Task: estimate the r2SCAN result for monoclinic TiPd8Al2 (No. 12).
Answer: C_abs/V of a small sphere in water (400–700 nm) 13 μm²/μm³ and C_abs/V of a small sphere in water (700–1350 nm) 4.1 μm²/μm³